PBEsol run on CsYIn2Br6 [R3], I substituting for Br (site 1 of 2), 1 in 18 finished: substitution energy = 0.46 eV
r2SCAN run on ScTaGe [I4/mmm] finished: shear elastic modulus = 48 GPa, Young's modulus (Y) = 128 GPa
r2SCAN run on sodium zinc antimonide (NaZnSb) [P4/nmm], Sb-121 Mossbauer data finished: isomeric shift of Sb referred to InSb = 0.73 mm/s, nuclear quadrupole coupling constant of antimony = 0.30 mm/s, electric field gradient Vzz at Sb = -0.69 ×10²¹ V/m², electric field gradient asymmetry η at the antimony nucleus = 0.00
r2SCAN+rVV10 with HSE06 band edges run on P42/nmc HgI2(001) on R-3c MgCO3(10-14) finished: valence band offset Ev(HgI2) − Ev(MgCO3) = 2.03 eV, conduction band offset Ec(HgI2) − Ec(MgCO3) = -3.36 eV
r2SCAN+rVV10 run on Na2CaPuCl8 [P2/m] finished: hull distance = 39 meV per atom, cohesive energy (E_coh) = 3.83 eV per atom, density = 3.12 g/cm³, DFT+SOC formation energy = -2.283 eV per atom
r2SCAN run on GdHSe [P-6m2] finished: occupied Se 4p band centre relative to the VBM = -2.23 eV
r2SCAN run on Mg2Au6Zn [P4_2/mnm] finished: CIELAB lightness L* = 91, CIE a* = 0.00, b* = 8, colour coordinate C* (CIELAB) = 8
r2SCAN run on AgPdInO4 [Imma], evaluated at temperature T = 600 K finished: third- to second-order force ratio F3/F2 in percent at classical thermal displacements = 23, percentage contribution of four-phonon processes to the scattering of heat-carrying phonons = 13, coherence contribution to lattice thermal conductivity in percent = 18
HSE06 run on BaCu(SeO3)2 [C2/c], (100) surface, ending in O over Se, from the bulk band edges finished: surface electron affinity (EA) = 2.88 eV
r2SCAN run on Ti2Nb4Ge5 [Ibam] finished: average partial charge on titanium by Bader partitioning = 1.11 e, average partial charge on niobium by Bader partitioning = 0.85 e, average partial charge on germanium by Bader partitioning = -1.12 e
r2SCAN+U run on CuFeAsO6 [C2/c], evaluated at temperature T = 300 K finished: third- to second-order force ratio F3/F2 in percent at classical thermal displacements = 13, percentage contribution of four-phonon processes to the scattering of heat-carrying phonons = 8, coherence contribution to lattice thermal conductivity in percent = 3
r2SCAN run on Ta2VRu5B2 [P4/mbm] finished: shear elastic modulus = 170 GPa, Young's modulus (Y) = 429 GPa, Poisson's ratio (μ) = 0.27, density = 12.3 g/cm³, bulk modulus B = 305 GPa, universal elastic anisotropy index = 0.05
r2SCAN run on TaRe3S4Te4 [R3m], As(S) center (next to 3 Re), on 1 of 16 sublattice sites finished: density of states within about 0.4 eV of the Fermi energy = 0.423 states/eV per atom
r2SCAN with HSE06 band edges run on InAlN2 [Pna2_1], N(Al) center, in equilibrium with the competing phases the host would decompose into finished: defect formation energy ΔHD,q (q = +2, EF = EV) = 3.85 eV, defect formation energy ΔHD,q (q = +1, EF = EV) = 4.80 eV, defect formation energy ΔHD,q (q = 0, EF = EV) = 7.36 eV
PBEsol+DMFT run on IrCu2Ni [I4/mmm], -0.8% (100) biaxial strain finished: maximum long-time d-shell magnetic moment in the paramagnetic phase = 0.280 Bohr magnetons, largest unscreened (instantaneous) d-shell local moment = 1.028 Bohr magnetons, quasiparticle mass enhancement = 1.348
r2SCAN+rVV10 run on BaRuSi [Cmcm] finished: electric field gradient Vzz at Ba = -3.02 ×10²¹ V/m², electric field gradient asymmetry η at the barium nucleus = 0.44, magnitude of the Ba quadrupole coupling constant = 17.3 MHz, position of the highest-frequency peak in the barium NQR spectrum = 8.90 MHz, electric field gradient Vzz at Ru = 9.95 ×10²¹ V/m², electric field gradient asymmetry η at the ruthenium nucleus = 0.06
r2SCAN run on V12ZnGa3 [Pmmm] finished: calculated electronic band gap = 0.00 eV
r2SCAN run on Sr2Ca3Ga4 [P2_1/c] finished: formation energy = -0.45 eV per atom
r2SCAN+U run on Mg3Cr3O8 [R-3m] finished: g(EF) = 0.12 per eV per atom
r2SCAN run on HfAs2 [I4/mcm] finished: Hf 5d partial density of states at the Fermi level per eV per Hf atom = 0.23, As 4s partial density of states at the Fermi level per eV per As atom = 0.005, As 4p partial density of states at the Fermi level per eV per As atom = 0.084
r2SCAN+rVV10 run on InAsTe3 [P2_1/m] finished: compression modulus = 32 GPa
PBEsol run on Ir5Al [Cmmm], Pt(Ir) center (site 1 of 3), on 1 of 30 sublattice sites finished: density of states within about 0.4 eV of the Fermi energy = 0.854 states/eV per atom
r2SCAN run on MgCu4Sn [F-43m] finished: electric field gradient Vzz at Mg = 0.00 ×10²¹ V/m², electric field gradient Vzz at Cu = -6.83 ×10²¹ V/m², electric field gradient asymmetry η at the copper nucleus = 0.00, magnitude of the Cu quadrupole coupling constant = 36.3 MHz, position of the highest-frequency peak in the copper NQR spectrum = 18.2 MHz, electric field gradient Vzz at Sn = 0.00 ×10²¹ V/m²
r2SCAN+rVV10 run on Na4Ba3As4 [Immm] finished: number of electrons in occupied 5p states per Ba atom = 6.0, occupied Ba 5p band centre relative to the VBM = -13.66 eV, number of electrons in occupied 4s states per As atom = 1.8, occupied As 4s band centre relative to the VBM = -9.47 eV, number of electrons in occupied 4p states per As atom = 4.7, occupied As 4p band centre relative to the VBM = -1.46 eV